Calculated properties

beryllium silicon nitride (BeSiN2) (No. 122)
functional: r²SCAN
static ε_r: 8.5

CdSiN2 (No. 122)
functional: r²SCAN+D4
static ε_r: 10.9

indium(III) selenide (In2Se3) (No. 109)
functional: r²SCAN and r²SCAN+rVV10
static ε_r: 8.2
lab value: In2Se3 (phase not stated): static permittivity 16.68

HfZr3O8 (P422)
functional: GGA-PBEsol
static ε_r: 37.6

BeZnSi2As4 (No. 82)
functional: r²SCANh
static ε_r: 11.0

Ca2ZrTiSi2O10 (P-1)
functional: PBE0
static ε_r: 19.9

MgFeP4O12 (No. 15)
functional: r²SCAN+U and HSE06
static ε_r: 5.6

LiTiSi2O6 clinopyroxene (No. 15)
functional: r²SCAN+U and HSE06
static ε_r: 12.1

BaGd2NiO5 (No. 71)
functional: r²SCAN+U and HSE06
static ε_r: 24.3

ScAgS2 (P-421m)
functional: GGA-PBEsol
remark: doubtful
static ε_r: 27.9

RbZnGaBr6 (No. 149)
functional: GGA-PBEsol
static ε_r: 8.5

rock salt magnesium sulfide
functional: r²SCAN
static ε_r: 14.4
lab value: static permittivity 11 (rock salt)

LiO (C2/m)
functional: r²SCAN
static ε_r: 6.5

MgCdZnS3 (No. 8)
functional: r²SCAN
static ε_r: 7.9

carbon (C) (No. 227)
functional: LDA
static ε_r: 5.8
lab value: static permittivity 5.68 (diamond, at 1 GHz)

LiCaP3O9 (No. 2)
functional: r²SCAN
static ε_r: 6.6

Na2SO3 (P-3)
functional: r²SCAN
static ε_r: 6.3

InVSe3 (No. 11)
functional: r²SCAN and PBEsol+U
static ε_r: 17.2

Mg2GaPN4 (No. 31), under biaxial strain of +0.8% in the (001) plane
functional: r²SCAN+D3(BJ)
static ε_r: 8.7

Ba2LaTaO6 (No. 148)
functional: r²SCAN
static ε_r: 44.7
lab value: Ba2LaTaO6 (phase not stated): static permittivity 37.1 (ceramic, microwave frequency)

ZrVO4 (No. 13)
functional: r²SCAN+U and HSE06
static ε_r: 24.8

takedaite (calcium orthoborate)
functional: r²SCAN
static ε_r: 10.2

BaCa(O2)2 (No. 2)
functional: PBE0
static ε_r: 14.2

Y2Cu2O5 (C2/m)
functional: r²SCAN and HSE06
static ε_r: 15.9

SiSeS (C2/m)
functional: r²SCAN and r²SCAN+rVV10
static ε_r: 5.5

barium calcium carbonate (BaCa(CO3)2) (No. 11)
functional: r²SCAN
static ε_r: 8.4

lithium hexafluoroniobate (LiNbF6) (No. 12)
functional: GGA-PBEsol
static ε_r: 6.4

Ba6Ru2ON6 (No. 148)
functional: PBEsol+U
static ε_r: 26.1

Zn4SSe3 (Cm), -1% biaxial strain in the (001) plane
functional: r²SCAN
static ε_r: 9.2

KTlBr4 (No. 52)
functional: r²SCANh
static ε_r: 6.5

Rb2CdO2 (No. 72), constrained to the Rb2ZnO2 lattice
functional: r²SCAN
static ε_r: 9.2

SbN2F5 (No. 71)
functional: r²SCAN and r²SCAN+rVV10
static ε_r: 4.0